B2 AgLa by r2SCANh -> a-axis length 3.825 Å; vs expt.: a = 3.79 Å (CsCl type)